DFT results

* Ca4AsTe2Cl (I4/mmm): r²SCAN unit cell volume (16 atoms) 478.8 Å³
* monoclinic niobium oxide dibromide (#5): r²SCAN+rVV10 unit cell volume 365.4 Å³, number of formula units Z 4